First-principles data

Compound, Symmetry, Theory, Result
cubic intermetallic SrCd5, F-43m, PBEsol, unit-cell volume 582.3 Å³; number of formula units Z 4
cubic rhodium ditelluride, Pa-3, MACE-MPA-0 (machine-learned potential), unit-cell volume (Z = 4) 277.1 Å³
monoclinic Sr2CuAs2O8, C2/m, r²SCAN+U, unit-cell volume 400.1 Å³; number of atoms in the cell 26; volume per atom 15.39 Å³
monoclinic Mg3YCaLiN4, Pc, r2SCAN, unit-cell volume 251.4 Å³; number of atoms in the cell 20
rhombohedral PbHgSTe, R3m, optB88-vdW, unit-cell volume (hexagonal axes) 432.9 Å³; number of formula units Z 3
rhombohedral thorium(IV) nitride, R-3m, MS2, unit-cell volume (hexagonal axes) 348.4 Å³; number of atoms in the cell 21
Y2Mn2S7, Fd-3m, PBEsol, unit-cell volume (Z = 8) 1695 Å³
MgHfIrIn, F-43m, r²SCAN+rVV10, unit-cell volume 280.1 Å³; number of formula units Z 4
α-ThSi2-type lanthanum disilicide, I41/amd, PET-OMAD-S (machine-learned potential), unit-cell volume 250.9 Å³; number of formula units Z 4
rhombohedral YWN3 (yttrium tungsten nitride), R-3, r2SCAN, unit-cell volume (hexagonal axes) 384.3 Å³; number of formula units Z 6
chalcopyrite CuAlS2, I-42d, CHGNet 0.3.0 (machine-learned potential), unit-cell volume 299.5 Å³; number of formula units Z 4
YZrCoNiAl, Pmm2, r2SCAN, unit-cell volume (10 atoms) 171.5 Å³
rhombohedral intermetallic LiAg, R-3m, PBE+D4, "unit-cell volume (hexagonal axes, 6 atoms) 91.82 Å³"
Cu7Ge3, C2/m, r2SCAN, unit-cell volume (Z = 2) 255.2 Å³
cubic intermetallic LiMgPdCd, F-43m, PBEsol, unit-cell volume 264.3 Å³; number of atoms in the cell 16
rhombohedral Sc2Te2S, R-3m, HSE06+D3(BJ), "unit-cell volume (hexagonal axes, 15 atoms) 362.2 Å³; volume per atom 24.15 Å³"
tetragonal Mn2GeTe2F2, P-4m2, r2SCAN, unit-cell volume (Z = 1) 141.7 Å³
rhombohedral CdZnO2 (cadmium zinc oxide), R3m, PBE+D3(BJ), unit-cell volume (hexagonal axes) 171.1 Å³; number of formula units Z 3
Ga4GeSb2Se, I-42m, r²SCAN+rVV10, unit-cell volume (16 atoms) 415.7 Å³
triclinic Ca(ClO4)2·4H2O, P-1, r²SCAN+rVV10, unit-cell volume (46 atoms) 462.8 Å³
trigonal Al4Se3S, P3m1, PET-MAD-S 1.6+D3(BJ) (machine-learned potential), unit-cell volume 192.6 Å³; number of formula units Z 1; volume per atom 24.07 Å³
orthorhombic La2Te5 (lanthanum telluride), Cmcm, r²SCAN+D4, unit-cell volume 905.5 Å³; number of formula units Z 4
tetragonal intermetallic MgSc2Rh, P4/mmm, r2SCAN, unit-cell volume (Z = 1) 80.27 Å³
rhombohedral Lu2Mg3O6 (lutetium magnesium oxide), R3m, r2SCAN, "unit-cell volume (hexagonal axes, Z = 3) 434.6 Å³; volume per atom 13.17 Å³"